{"compound": "LiNH3I", "space_group": "Cmc2_1", "method": "r2SCAN+rVV10", "layer thickness between outermost nuclei [Å]": 6.25, "layer spacing in the crystal [Å]": 7.10, "shortest contact between layers [Å]": 2.85}
{"compound": "Mn5Si3-type Y5Si3", "method": "r2SCAN", "rms displacement along one axis at 0 K (Y) [Å]": 0.041, "rms displacement along one axis at 0 K (Si) [Å]": 0.054}
{"compound": "Ge2OF5", "space_group": "C2/m", "system": "p-type transport", "method": "HSE06+SOC", "highest power factor over relaxation time (300 K) [×10¹⁰ W/(m K² s)]": 20, "highest power factor over relaxation time (600 K) [×10¹⁰ W/(m K² s)]": 28, "highest power factor over relaxation time (900 K) [×10¹⁰ W/(m K² s)]": 31}
{"compound": "Y4C2TeSe", "space_group": "P-6m2", "method": "r2SCAN", "shear modulus [GPa]": 65.0, "Young's modulus [GPa]": 159, "Poisson ratio": 0.23, "density [g/cm³]": 5.69, "hydrostatic bulk modulus [GPa]": 97.0, "universal anisotropy index": 0.03}
{"compound": "Ca2BeSi2O7", "space_group": "P-421m", "system": "at 300 K", "method": "r2SCAN", "frequency below which heat is carried (50%) [cm-1]": 77, "frequency below which heat is carried (90%) [cm-1]": 398}
{"compound": "Cu2Mg2Sr3As4", "space_group": "P-3m1", "system": "Mg-site Li", "method": "HSE06", "transition level above valence band (0/-1) [eV]": 0.02, "transition level below conduction band (0/-1) [eV]": 0.98}
{"compound": "Sc4SiSe2", "space_group": "Cmcm", "method": "r2SCAN", "volume [Å³ per atom]": 21.1}
{"compound": "InP5", "space_group": "Pmc2_1", "method": "r2SCAN+SOC", "remark": "The undoped crystal's own electrons and holes change the coefficient by 10 μV/K or more up to 10¹⁸ per cm³ at 600 K and up to 10¹⁹ at 900 K, and the second set's often at heavier doping and lower temperature too. Those values hang on the gap, and on giving electrons and holes the same relaxation time. r2SCAN usually makes a gap too narrow. HSE06 gives these bands a gap of 0.90 eV", "undoped Seebeck coefficient (a, 300 K) [μV/K]": 289, "undoped Seebeck coefficient (a, 600 K) [μV/K]": 206, "undoped Seebeck coefficient (a, 900 K) [μV/K]": 169, "undoped Seebeck coefficient (b, 300 K) [μV/K]": -822, "undoped Seebeck coefficient (b, 600 K) [μV/K]": -304, "undoped Seebeck coefficient (b, 900 K) [μV/K]": -122}
{"compound": "MgBe2Br6", "space_group": "C2/c", "method": "HSE06", "theoretical band gap [eV]": 5.73}
{"compound": "Ga2IrBa(10-10)", "space_group": "R-3m", "system": "12.3 Å thick film", "method": "r2SCAN", "density of states within about 0.2 eV of the Fermi level [states/eV per atom]": 0.524}
{"compound": "ScTi3Bi2P2", "space_group": "P3m1", "system": "P3m1 order with 24% unlike pairs", "method": "LDA", "theoretical band gap [eV]": 0.00}
{"compound": "Cu3GeO4", "space_group": "Pmn2_1", "method": "r2SCAN+U", "mean Bader basin volume (Cu) [Å³]": 11.7, "mean Bader basin volume (Ge) [Å³]": 7.8, "mean Bader basin volume (O) [Å³]": 12.4}